Simulation summary

Sb2SSe2 (C2/m) was studied in r2SCAN+D3(BJ), where its bulk modulus equals 36 GPa.